{"compound": "GaHg2AgS4", "space_group": "I-42m", "method": "DD-r2SCANH with spin-orbit coupling", "DD-r2SCANH minimum direct gap minus fundamental gap [eV]": 0.00}
{"compound": "BaScMgSn2", "space_group": "I-4m2", "method": "r2SCAN", "total spin moment (SOC included) [μB per formula unit]": 0.11}
{"compound": "NpPb2RbCl8", "space_group": "Pmmm", "method": "r2SCAN+rVV10", "electron mass parallel to the a-axis [m_e]": 11, "effective mass of electrons along the crystallographic b axis [m_e]": 29}
{"compound": "a-Hf–Si–O (16.7 at.% Hf, 16.7 at.% Si and 66.7 at.% O)", "system": "Sb_Si defect, site-averaged", "method": "r2SCAN", "remark": "the same calculation in HSE06 failed its lab check; a learned potential made the glass", "(+/0) thermodynamic transition level above the valence band edge [eV]": 1.84, "(0/-) thermodynamic transition level above the valence band edge [eV]": 1.29, "(+/-) thermodynamic transition level above the valence band edge [eV]": 1.57}
{"compound": "InBa", "space_group": "Pmma", "method": "r2SCAN", "ρλ along the worst axis [×10⁻¹⁶ Ω m²]": 81.6}
{"compound": "ordered Hf0.2Ti0.8Ru", "space_group": "P4/mmm", "method": "r2SCAN", "bulk modulus K [GPa]": 224}
{"compound": "GaSr2GeN", "space_group": "P2_1/m", "system": "C_N defect", "method": "HSE06", "(0/-) thermodynamic transition level above the valence band edge [eV]": 0.14, "(0/-) thermodynamic transition level below the conduction band edge [eV]": 0.36}
{"compound": "Mn3NbHf2", "space_group": "P2_1/m", "system": "wavelength: 633, thickness: 10", "method": "r2SCAN", "lowest principal plasma energy [eV]": 2.41, "second-highest principal plasma energy divided by the highest": 0.80, "reflectance R at λ = 633 nm [%]": 54, "−ε′/ε″ (633 nm)": 0.00, "L* value": 79, "colour coordinate a*": 0.00}
{"compound": "Bi2Eu3Na3Sb", "space_group": "P-62m", "method": "r2SCAN+rVV10", "shortest Na–Sb bond length [Å]": 3.11, "shortest Na–Bi bond length [Å]": 3.18, "shortest Eu–Sb bond length [Å]": 3.38}
{"compound": "Tl2BaSb", "space_group": "P4mm", "method": "r2SCAN+rVV10", "E_f [eV per atom]": -0.62}
{"compound": "ordered V2Si0.25Ge0.75", "space_group": "P422", "system": "in the unit cell of Mo8SiGe3", "method": "HSE06", "lowest optical phonon frequency at Γ (imaginary shown as negative) [cm^-1]": 59.68}
{"compound": "CuCdAlS3", "space_group": "Cm", "method": "r2SCAN0", "calculated band gap Eg [eV]": 2.88}
{"compound": "Cu3SrO4", "space_group": "Cmmm", "method": "GW (G0W0@r2SCAN)", "quasiparticle weight at the valence band maximum": 0.70, "QP weight at the CBM": 0.65}
{"compound": "Ga4IrNi3", "space_group": "I4/mmm", "method": "r2SCAN", "V/N [Å³/atom]": 12.5}
{"compound": "NaHgSbO4", "space_group": "I-4", "method": "PBEsol", "lowest optical phonon frequency at Γ (imaginary shown as negative) [cm^-1]": -42.39}
{"compound": "In4SrLi", "space_group": "Immm", "system": "(130) face", "method": "r2SCAN", "remark": "perhaps lowered by a distortion", "surface formation energy [J m-2]": 0.68}